DFT results

crystal, space group, theory, result
InGaAsP, No. 160, DFT-r2SCAN, bulk modulus B_0 70 GPa
Au4Cd3Zn intermetallic, No. 51, DFT-r2SCAN, V/N 18.0 A^3/atom